Cd(OH)Br (cadmium hydroxide bromide) [Pnma]; r²SCAN; magnetic moment 0.00 μB per atom
CaSnTe2 [P4/mmm]; PBE; magnetic moment 0.00 μB per atom